Task: estimate the HSE06 hybrid DFT result for F on the O site (F_O) in InScCu2O4 (P-3m1) (crystallographic site 2d, x/a = 1/3, y/b = 2/3, z/c = 0.09) (remark: further charges may be stable).
Answer: (+/0) level relative to the valence band maximum 2.04 eV and (+/0) level's depth below the conduction band minimum 0.07 eV

Q: What does HSE06 hybrid DFT give for interstitial O (O_i) in Hf3Ba2O8 (C2/m) (remark: further charges may be stable)?
A: The (0/-) level relative to the valence band maximum is 2.65 eV, the (0/-) level's depth below the conduction band minimum is 3.06 eV, the (-/2-) level relative to the valence band maximum is 3.08 eV and the (-/2-) level's depth below the conduction band minimum is 2.62 eV.